With r2SCAN with spin–orbit coupling, we obtain for n-type conduction in Ga2HgSe2 (R-3m) a S at carrier concentration 1e+18 cm⁻³ and T = 600 K of -563 uV/K, a S at carrier concentration 1e+19 cm⁻³ and T = 600 K of -366 uV/K, a S at carrier concentration 1e+20 cm⁻³ and T = 600 K of -184 uV/K and a S at carrier concentration 1e+21 cm⁻³ and T = 600 K of -73 uV/K.

Calculations on PtSe6SnTi (P3m1) (+1.2% (0001) biaxial strain) with HSE06+D3(BJ) yield a volume of 21.9 Å³/atom.

Calculations on BeS2Zn (P3m1) (absolute temperature 600 K) with r2SCAN yield a frequency at 50% cumulative lattice thermal conductivity for 100 nm grains of 104 cm⁻¹ and a frequency at 90% cumulative lattice thermal conductivity for 100 nm grains of 230 cm⁻¹.

Calculations on gallium orthovanadate (F-43m) with r2SCANh+SOC yield a calculated minimum direct band gap of 5.087 eV.

With PBE, we obtain for Ru2VSi (Fm-3m) a spin moment at the V site of 0.82 μ_B.

Calculations on a Co substitutional on Rh in Cr2Rh (Fd-3m) (1 of 8 replaced) with rev-vdW-DF2 yield an electronic density of states near the Fermi level (within about 0.4 eV) of 0.917 states/eV per atom.

With r2SCAN shifted to the HSE06 gap, we obtain for BiCLi2O7P (P2_1) a direct absorption onset at α = 1 μm⁻¹ of 5.38 eV, a calculated absorption onset energy minus bandgap of 0.14 eV, a direct absorption onset at α = 10 μm⁻¹ of 5.38 eV, a direct absorption coefficient at 589 nm of 0.00 per μm and a photovoltaic efficiency limit of a 0.5 μm film from direct optical transitions of 0.0 %.

With SCAN+rVV10, we obtain for YInSSe (R3m) a volume of 27.4 Å³/atom.

With r2SCAN, we obtain for Ca3Pt4Sc (P4/mmm) a calculated band gap of 0.00 eV.

With PBEsol, we obtain for In4GaN2Sb3 (R3m) a lowest optical-branch frequency at the BZ center (negative for an imaginary mode) of 20.11 cm⁻¹.

With r2SCAN, we obtain for Pt3RhTi4 (Pm) a partial DOS of Ti 3d states at EF per eV and Ti atom of 0.77, a partial DOS of Rh 4d states at EF per eV and Rh atom of 0.19 and a partial DOS of Pt 5d states at EF per eV and Pt atom of 0.14.

With AM05, we obtain for Mg2Co3Ga (R-3m) (+2% biaxial strain in the (0001) plane, other dimensions held) a calculated band gap of 0.00 eV.

Calculations on AlSb3Zr5 (P6_3/mcm) with r2SCAN (remark: metallic, and in good metals electrons carry most of the heat) yield a K/G of 1.65, a longitudinal sound velocity vL of 5.37 km s⁻¹, a shear wave velocity of 3.11 km s⁻¹, a mean acoustic wave velocity of 3.45 km s⁻¹, a characteristic Debye temperature Θ of 371 K and a minimum lattice thermal conductivity κ_min of 0.84 W/m-K.

With r2SCAN+rVV10, we obtain for CsLuS2 (P6_3/mmc) an electric field gradient Vzz at Cs of -19.8 ×10²¹ V/m², a cesium electric field gradient (EFG) asymmetry parameter of 0.00, a magnitude of CQ(Cs) of 1.64 MHz, a highest pure quadrupole resonance frequency of cesium of 0.352 MHz, an electric field gradient Vzz at Lu of 4.74 ×10²¹ V/m² and a lutetium electric field gradient (EFG) asymmetry parameter of 0.00.

With r2SCAN, we obtain for the 99Ru nuclear gamma resonance (NGR) spectrum of Ru4YZr3 (R-3m) an average isomer shift relative to Ru metal of -0.08 mm/s.

With HSE06, we obtain for La6SeSn2Te3 (C2/m) a calculated band gap of 0.00 eV.

With r2SCAN, we obtain for N6Sc3TaTi2 (C2/m) a reflection dip wavelength λ_dip of 410 nm and a reflectance at the dip of 15 %.

Calculations on O2Y (Amm2) with HSE06+BSE yield a binding energy of the first direct exciton of 1.788 eV, an optical gap (lowest bright exciton) of 3.588 eV and a 589 nm refractive index with excitonic contributions included of 2.000.

Calculations on Nb6PdTa (I4/mmm) with AM05 yield an electronic density of states near the Fermi level (within about 0.2 eV) of 0.809 states/eV per atom.

Calculations on half-Heusler CoHfSb (F-43m) with PBE0 yield a ΔHf of -0.62 eV atom⁻¹.

With HSE06, we obtain for lithium metathioborate (I-42d) a Nv*K* for holes (HSE06) of 1.0, a HSE06 hole effective mass along the lightest direction of 0.40 m_0, a largest eigenvalue of the HSE06 hole effective mass tensor of 0.62 m_0, a minimum same-k energy spacing between the topmost valence band and the next near the valence band maximum in HSE06 of 0.69 eV, an assured Nv*K* for holes (HSE06) of 1.0 and an assured hole DOS mass mdh calculated with the HSE06 hybrid functional of 0.51 m_0.

Calculations on La2SeZn (Cmcm) with r2SCAN+rVV10 yield a ⟨V_Bader⟩(La) of 25.9 Å^3, a ⟨V_Bader⟩(Zn) of 28.5 Å^3 and a ⟨V_Bader⟩(Se) of 32.6 Å^3.

Calculations on CdCl6InY (P-31c) with HSE06 yield a calculated band gap of 3.77 eV.

With r2SCAN, we obtain for Co2InZn (Pmmm) an In 5p PDOS per atom integrated over occupied states of 2.7 and a mean energy of the filled indium 5p states measured from the Fermi level of -4.22 eV.